## NbV2Al (Fm-3m), calculated at 300 K
r2SCAN results
median mean free path Λ of thermal energy carriers: 67 nm
median heat-carrier speed: 3.0 km/s
median relaxation time τ of the heat carriers: 22 ps

## Ni2GaSeS2 (P1), calculated at 600 K
r2SCAN results
median mean free path Λ of thermal energy carriers: 14 nm
median heat-carrier speed: 2.5 km/s
median relaxation time τ of the heat carriers: 5.6 ps